Calculated properties

BaCuSe2 (P4/nmm); r2SCAN+rVV10; formation energy per atom: -1.32 eV atom⁻¹
BaCu2B2 (I4/mmm); HSE06 (remark: doubtful: it includes the strain energy of another functional's geometry); formation energy per atom: 0.37 eV atom⁻¹
Ga2AlAsSb2 (P3m1); r²SCAN; formation energy per atom: -0.28 eV atom⁻¹
PbGa8O12F4 (C2/m); rev-vdW-DF2; formation energy per atom: -1.94 eV atom⁻¹
UPd2Ge2 (I4/mmm); r²SCAN; formation energy per atom: -0.60 eV atom⁻¹
C12H10Cu2N4O8 (P2_1/c); r2SCAN+rVV10; formation energy per atom: -0.42 eV atom⁻¹
Y6PtIn2 (P-62m); r²SCAN; formation energy per atom: -0.67 eV atom⁻¹
CsPrSiTe4 (P2_1/m); r2SCAN+rVV10; formation energy per atom: -1.04 eV atom⁻¹
huanzalaite (MgWO4); optB88-vdW; formation energy per atom: -2.72 eV atom⁻¹; vs experiment: formation enthalpy -1516 kJ/mol, or -2.619 eV/atom (298 K)
ScTaRu2 (P4/mmm); r²SCAN; formation energy per atom: -0.66 eV atom⁻¹
AuAlGeSe4 (I-4); PET-OMAD-S (machine-learned potential); formation energy per atom: -0.38 eV atom⁻¹
Sr2Au9Al3 (C2/c); r²SCAN; formation energy per atom: -0.57 eV atom⁻¹
KEuGeS4 (P2_1); rev-vdW-DF2; formation energy per atom: -1.19 eV atom⁻¹
Ni2Cu2Sn (I4mm); HSE06; formation energy per atom: 0.08 eV atom⁻¹
KBeCmF6 (P2_1/m); r²SCAN; formation energy per atom: -3.78 eV atom⁻¹
ZrNbN (P4/nmm); r²SCAN; formation energy per atom: -1.26 eV atom⁻¹